DFT results

Compound, Space group, Case, Method, Remark, Result
77.3SiO2–18.4B2O3–4.3P2O5 glass (mol%), -, -, r2SCAN+rVV10, a learned potential made the glass, density 2.220 g/cm³; Young's modulus 51.664 GPa; mean coordination of the cations 3.705; mean bond length 1.554 Å; formation energy -2.788 eV/atom
HfGe2Te4, #166, -, r2SCAN+rVV10, -, density 6.75 g/cm³; energy above competing phases 32 meV/atom; cohesive energy 3.97 eV/atom; states at Fermi level 0.19 per eV per atom
Ge20Se41Te39 glass, -, -, r2SCAN+rVV10, a learned potential made the glass, density 4.857 g/cm³; Young's modulus 16.5 GPa; mean coordination 2.42; mean bond length 2.520 Å; formation energy -0.0600 eV/atom
Sc3Ti3In2, #38, -, PBEsol, -, density 5.341 g/cm³; mean distance to the nearest neighbour 2.944 Å; lattice constant a 4.896 Å; lattice constant b 6.066 Å; lattice constant c 10.64 Å; mean distance from the Sc site to its 12 nearest neighbours 3.045 Å
Hf2Si2TeSe, P4mm, -, r2SCAN+rVV10, -, density 8.49 g/cm³; energy above competing phases 10 meV/atom; cohesive energy 5.67 eV/atom; states at Fermi level 0.13 per eV per atom
Hg4CdTe5, #119, -, r2SCAN+rVV10, -, density 7.43 g/cm³; energy above competing phases 2 meV/atom; cohesive energy 1.91 eV/atom; states at Fermi level 0.00 per eV per atom
Si34Ge8Se58 glass, -, -, r2SCAN+rVV10, a learned potential made the glass, density 3.52 g/cm³
CaHo2Zn3, #123, -, r2SCAN, -, density 6.92 g/cm³; energy above competing phases 7 meV/atom; states at Fermi level 0.68 per eV per atom
ScCoRu, #63, -, r2SCAN, -, density 7.55 g/cm³; energy above competing phases 39 meV/atom; cohesive energy 5.35 eV/atom; states at Fermi level 0.82 per eV per atom
GeSiSe4, #14, -, r2SCAN+rVV10, -, density 3.95 g/cm³; energy above competing phases 8 meV/atom; cohesive energy 3.68 eV/atom
PNSe, #160, non-spin-polarized, r2SCAN+rVV10, -, density 3.45 g/cm³; cohesive energy 3.84 eV/atom
CaSb4, #14, -, r2SCAN, -, density 4.782 g/cm³; mean distance to the nearest neighbour 2.892 Å; lattice constant a 6.163 Å; lattice constant b 6.328 Å; lattice constant c 9.487 Å; β of the conventional cell 98.32 °